Calculated properties

Compound & Symmetry & Functional & Number of 5d electrons per cerium atom in filled states & Number of 4f electrons per cerium atom in filled states & Cerium 4f band centre (filled states only, valence band top at zero) [eV] & Number of 6d electrons per thorium atom in filled states & Number of 5f electrons per thorium atom in filled states & Thorium 5f band centre (filled states only, valence band top at zero) [eV] \\
\hline
CeTh$_{3}$S$_{8}$ & I4/mmm & r²SCAN & 2.0 & 1.1 & -0.77 & 2.1 & 0.7 & -1.24 \\